Computed values

With r2SCAN and r2SCAN+rVV10, we obtain for CdAs2 [I4122] a largest electro-optic tensor element r_ij of 0.41 pm/V, a maximum electro-optic figure of merit n³r of 18.9 pm/V and a maximum n³r/ε with ε along the applied field of 1.09 pm/V.
Calculations on chalcopyrite AgGaS2 with r2SCAN meta-GGA yield a largest electro-optic tensor element r_ij of 3.40 pm/V, a maximum electro-optic figure of merit n³r of 53.2 pm/V and a maximum n³r/ε with ε along the applied field of 5.89 pm/V.
Calculations on Mg2Cd2TeSe3 [C2] with r2SCAN and r2SCAN+rVV10 yield a largest electro-optic tensor element r_ij of 3.05 pm/V, a maximum electro-optic figure of merit n³r of 38.3 pm/V and a maximum n³r/ε with ε along the applied field of 4.63 pm/V.
With r2SCAN and r2SCAN+rVV10, we obtain for MgAl2Te4 [I-42m] a largest electro-optic tensor element r_ij of 2.02 pm/V, a maximum electro-optic figure of merit n³r of 32.8 pm/V and a maximum n³r/ε with ε along the applied field of 3.89 pm/V.
Calculations on Zn5Te4S [Imm2] with r2SCAN and r2SCAN+rVV10 yield a largest electro-optic tensor element r_ij of 3.75 pm/V, a maximum electro-optic figure of merit n³r of 76.8 pm/V and a maximum n³r/ε with ε along the applied field of 7.50 pm/V.
With r2SCAN and r2SCAN+rVV10, we obtain for SiP2Se6 [R3] a largest electro-optic tensor element r_ij of 2.93 pm/V, a maximum electro-optic figure of merit n³r of 88.7 pm/V and a maximum n³r/ε with ε along the applied field of 6.41 pm/V.